Computed values

Formula, Space group, Method, Result
Al4Ni3Co3Ta2, I4/mmm, GGA-PBEsol, K_0 199 GPa
Fe2Sr2Si2C, C2/m, r2SCAN meta-GGA, 46 component of the elastic stiffness tensor in Voigt notation 5.7 GPa
C8H18N2O12Se2V2, P-1, r²SCAN+U+rVV10 shifted to the HSE06 gap, direct absorption edge (α = 1 μm⁻¹) 3.96 eV; computed offset of the absorption onset above the band gap 0.03 eV; direct absorption edge (α = 10 μm⁻¹) 5.67 eV; absorption coefficient at 589 nm from direct transitions 0.00 per μm; ideal solar cell efficiency for a 0.5 μm thick absorber with direct absorption only 0.0 %
Sc2Mg, I4/mmm, r2SCAN meta-GGA, average Sc Bader charge 0.58 e; average Mg Bader charge -0.68 e